1. monoclinic MoZnO4: r²SCAN+U bulk modulus B 150 GPa